Crystal; Space group; Theory; Result
B6 Li1 Sn1; Cmce; r²SCAN+rVV10; "unit-cell volume (Z = 8) 647.0 Å³; volume per atom 10.11 Å³"
Au2 Pd1 Sn6; C2/m; r²SCAN; "unit-cell volume 469.3 Å³; number of formula units Z 2; volume per atom 26.07 Å³"
As1 Sb7; R3m; MACE-MPA-0 (machine-learned potential); "unit-cell volume (hexagonal axes) 749.6 Å³; number of atoms in the cell 24"
Rb2Au2ICl5; P1; PET-OMat-S+D3(BJ) (machine-learned potential); unit-cell volume (10 atoms) 310.8 Å³
B2 TiCu; Pm-3m; MACE-MPA-0 (machine-learned potential); "unit-cell volume 29.19 Å³; number of formula units Z 1"
Cl6 Fe1 K3 Na1; C2/m; r²SCAN+U+rVV10; unit-cell volume (Z = 2) 618.4 Å³
F1 Ga1 O1; P41212; optB86b-vdW; "unit-cell volume 136.7 Å³; number of atoms in the cell 12"
Be3 La1 P3; Pnma; r²SCAN; "unit-cell volume 458.1 Å³; number of formula units Z 4"
Cu1 In3 O1; P4/mbm; LDA; unit-cell volume (Z = 2) 182.8 Å³
YInN2; P21/m; PBEsol; "unit-cell volume (Z = 4) 215.8 Å³; volume per atom 13.49 Å³"
LaPd2Pb; Fm-3m; r²SCAN; "unit-cell volume 352.5 Å³; number of formula units Z 4"
Mg6RhPt5; Cmmm; r²SCAN; "unit-cell volume 366.5 Å³; number of formula units Z 2"
Sc4AgGa2In; R-3m; PBEsol; "unit-cell volume (hexagonal axes) 467.2 Å³; number of formula units Z 3; volume per atom 19.47 Å³"
Ge2 La1 Li1; Pnma; r²SCAN; "unit-cell volume 346.2 Å³; number of atoms in the cell 16; volume per atom 21.64 Å³"
Se4 Si1 Sr2; P21/c; r²SCAN+rVV10; unit-cell volume (Z = 4) 774.5 Å³
Fe2 Lu1 O4; R-3m; MS2; unit-cell volume (hexagonal axes, Z = 3) 251.8 Å³
B3 Mn3 Nb2 Ta1; Pmma; PBE; "unit-cell volume (Z = 2) 201.8 Å³; volume per atom 11.21 Å³"
Si5 Sn1; Fmm2; PBEsol; "unit-cell volume (Z = 8) 1122 Å³; volume per atom 23.38 Å³"
TiSnO4; I41md; r²SCAN; "unit-cell volume 270.5 Å³; number of atoms in the cell 24; volume per atom 11.27 Å³"
F7 Ga1 Rb1 Sc1; Amm2; r²SCAN; "unit-cell volume 269.5 Å³; number of formula units Z 2; volume per atom 13.47 Å³"
tetragonal LaSeF; -; r²SCAN; "unit-cell volume 123.9 Å³; number of atoms in the cell 6"
Br3 In1 Mg1; P63/mmc; r²SCAN+rVV10; "unit-cell volume 291.2 Å³; number of atoms in the cell 10; volume per atom 29.12 Å³"
As2 Ba1 Hf1; C2/m; HSE06; "unit-cell volume 212.5 Å³; number of formula units Z 2"
Co1 Ru1; P4/mmm; PBE; "unit-cell volume 24.41 Å³; number of formula units Z 1"